Computed values

| formula | symmetry | case | method | remark | result | experimental value |
|---|---|---|---|---|---|---|
| InSe on PtSe2 | - | - | r2SCAN+rVV10 | - | interlayer binding energy per unit area 12.9 meV Å⁻²; d_interlayer 3.47 Å; interface dipole barrier -0.0111 eV | - |
| Ba4Gd2Cd3S10 | Cmc2_1 | - | r2SCAN+rVV10 | without LO-TO splitting | highest optical phonon frequency at Γ 322 cm-1 | - |
| BeZnSi2P4 | I-4 | Li_Zn defect | DD-RSH-CAM | - | acceptor ionization energy (0/−1) 0.07 eV; charge-state transition level (0/−1) under the CBM 1.94 eV | - |
| MgCu2SiS4 | Pmn21 | +0.5% biaxial strain in the (001) plane | r2SCAN0 | - | theoretical bandgap 4.1 eV | unstrained MgCu2SiS4 (orthorhombic, Pmn21): band gap = 3.2 eV |
| TlNbF6 | R-3 | - | r2SCAN+rVV10 | - | incompressibility 13 GPa | - |
| huntite-type ErFe3(BO3)4 | R32 | - | r2SCAN+U | - | Bader partial charge averaged over Er sites 2.30 e; Bader partial charge averaged over Fe sites 2.02 e; Bader partial charge averaged over B sites 2.42 e; Bader partial charge averaged over O sites -1.51 e | - |
| BaRhO6I | P312 | - | HSE | - | theoretical Eg^dir 3.577 eV | - |
| V3Mo2 | R-3m | - | r²SCAN | - | C11 317 GPa; C12 175 GPa; C13 191 GPa; C33 278 GPa; C44 95.5 GPa; C14 29.5 GPa | - |
| Ta2Nb7 | C2/m | (100)-plane biaxial strain: +1% | PET-MAD-S 1.6 (machine-learned potential) | - | volume per atom 18 Å^3/atom | - |
| Mg2Ir5AlB2 | P4/mbm | - | r²SCAN | - | absorptive part of the interband relative permittivity at 3 eV 12; absorptive part of the interband relative permittivity at 5 eV 9.9 | - |
| C14H19NO | C2 | - | r2SCAN+rVV10 | - | formation energy relative to the convex hull 113 meV per atom; E_coh 4.72 eV/atom; ρ 1.22 g/cm^3 | - |
| rubidium trisulfide (110)/Al6Ge5 (11-20) junction | - | - | r2SCAN+rVV10 | - | work per unit area to separate the interface into two free surfaces 0.811 J m-2; shortest interatomic distance across the interface 2.20 Å; potential step due to the interface dipole -1.11 eV | - |
| Nb4CrOsB4 | P4/m | - | r²SCAN | - | electronic density of states near the Fermi level (within about 0.2 eV) 0.446 states/eV per atom; Voigt–Reuss–Hill shear modulus 182.9 GPa; Hill-averaged Young's modulus 452.6 GPa; c11 530.6 GPa; c12 135.0 GPa; c13 210.8 GPa | - |
| AuBiS2 | R-3m | +1.5% equibiaxial strain in (0001), other strain components zero | r²SCAN | - | elastic strain energy 3.460 meV per atom; mean biaxial stress (tension positive) 1.257 GPa | - |
| NaAlO2 | P41212 | - | r²SCAN | - | formation energy relative to the convex hull 0.0 meV per atom; E_coh 5.40 eV/atom; ρ 2.74 g/cm^3 | NaAlO2 (β, Pna21): density = 2.693 g/cm³ |
| Cs3Pu2Br9 | P-3m1 | - | r2SCAN+rVV10 | - | formation energy per atom -2.0 eV/atom | - |